monoclinic Ca2CI (No. 10) / r2SCAN+rVV10 / energy above hull (E_hull) 64 meV/atom / atomization energy per atom 4.15 eV atom⁻¹ / Fermi-level density of states 0.47 per eV per atom / Sommerfeld parameter γ from the bare DOS at EF 4.48 mJ/(mol K²) / density 3.39 g/cm3 / formation energy with SOC -0.745 eV atom⁻¹
orthorhombic Ni13Sc4C4 (No. 65) / r2SCAN meta-GGA / energy above hull (E_hull) 0.0 meV/atom / atomization energy per atom 5.41 eV atom⁻¹ / Fermi-level density of states 0.48 per eV per atom / Sommerfeld parameter γ from the bare DOS at EF 23.9 mJ/(mol K²) / density 6.61 g/cm3
rhombohedral NbTa2Ti2C5 (No. 160) / r2SCAN meta-GGA / energy above hull (E_hull) 40 meV/atom / atomization energy per atom 7.79 eV atom⁻¹ / Fermi-level density of states 0.29 per eV per atom / Sommerfeld parameter γ from the bare DOS at EF 6.8 mJ/(mol K²) / density 9.41 g/cm3 / formation energy with SOC -0.810 eV atom⁻¹
tetragonal Al2Pd3Sc (No. 123) / r2SCAN meta-GGA / energy above hull (E_hull) 50 meV/atom / atomization energy per atom 4.82 eV atom⁻¹ / Fermi-level density of states 0.42 per eV per atom / Sommerfeld parameter γ from the bare DOS at EF 5.94 mJ/(mol K²) / density 7.54 g/cm3
Ni2AuIn4 (R-3m) / r2SCAN meta-GGA / energy above hull (E_hull) 88 meV/atom / atomization energy per atom 3.36 eV atom⁻¹ / Fermi-level density of states 0.44 per eV per atom / Sommerfeld parameter γ from the bare DOS at EF 7.35 mJ/(mol K²) / density 9.32 g/cm3 / formation energy with SOC -0.179 eV atom⁻¹
BiInSe2 (C2/m) / r2SCAN+rVV10 / energy above hull (E_hull) 42 meV/atom / atomization energy per atom 3.13 eV atom⁻¹ / Fermi-level density of states 0.02 per eV per atom / Sommerfeld parameter γ from the bare DOS at EF 0.20 mJ/(mol K²) / density 6.63 g/cm3 / formation energy with SOC -0.463 eV atom⁻¹
LaMgIn (Imma) / r2SCAN meta-GGA / energy above hull (E_hull) 51 meV/atom / atomization energy per atom 3.17 eV atom⁻¹ / Fermi-level density of states 0.52 per eV per atom / Sommerfeld parameter γ from the bare DOS at EF 3.69 mJ/(mol K²) / density 5.69 g/cm3
La2MgNi2 (P4/mbm) / r2SCAN meta-GGA / energy above hull (E_hull) 0.0 meV/atom / atomization energy per atom 4.02 eV atom⁻¹ / Fermi-level density of states 0.71 per eV per atom / Sommerfeld parameter γ from the bare DOS at EF 8.35 mJ/(mol K²) / density 6.15 g/cm3